{"compound": "Tc3C2", "space_group": "P-6m2, hexagonal", "method": "r²SCAN", "total spin moment per formula unit [μB]": 0.00}
{"compound": "Li2NaAsO4", "space_group": "Pmn21, orthorhombic", "method": "r²SCAN", "net moment [μB/formula unit]": 0.00}
{"compound": "SnCdNa2S4", "space_group": "I-4, tetragonal", "method": "r²SCAN", "magnetic moment [μB per formula unit]": 0.00}
{"compound": "Sr2CoB2O6", "space_group": "C2/m, monoclinic", "method": "r²SCAN", "net moment [μB/formula unit]": 0.00}
{"compound": "Rb2H2TeSe", "space_group": "Pm, monoclinic", "method": "r2SCAN+rVV10", "total spin moment per formula unit [μB]": 0.00}
{"compound": "ScFeTe", "space_group": "F-43m, cubic", "method": "r²SCAN", "total spin moment per formula unit [μB]": 1.00}
{"compound": "AlOF", "space_group": "Pnma, orthorhombic", "method": "HSE06", "net magnetic moment [μB per formula unit]": 0.00}
{"compound": "V10BGe6", "space_group": "P-31m", "method": "PBE", "net magnetisation per formula unit [Bohr magnetons]": 0.00}
{"compound": "FeOCl", "space_group": "Pmmn, orthorhombic", "method": "optB86b-vdW", "remark": "in its own antiferromagnetic order", "total magnetic moment [μB/formula unit]": 0.00}
{"compound": "Ag3CoMn3O8", "space_group": "P-1, triclinic", "method": "PBE+U", "remark": "another spin order may be lower", "net moment per formula unit [μB]": 13.00}
{"compound": "CrTe2", "space_group": "Pa-3, cubic", "method": "rev-vdW-DF2", "remark": "other calculations of this phase find no net moment", "magnetic moment [μB per formula unit]": 2.39}
{"compound": "BiGaO2", "space_group": "Pna21", "method": "r2SCAN+rVV10", "magnetic moment [μB/formula unit]": 0.00}
{"compound": "Tl3MoO4(HSeO3)·2H2O", "space_group": "P1, triclinic", "method": "r2SCAN+rVV10", "magnetic moment [μB/formula unit]": 0.00}
{"compound": "Fe2Co5Ni5", "space_group": "C2/m", "method": "r²SCAN", "magnetic moment per formula unit [μB]": 18.24}
{"compound": "Ba3Sc(CO3)F7", "space_group": "Cmcm", "method": "r²SCAN", "magnetic moment [μB/formula unit]": 0.00}
{"compound": "Pd2Rh3Nb", "space_group": "R3m, rhombohedral", "method": "r²SCAN", "total magnetic moment [μB/formula unit]": 0.00}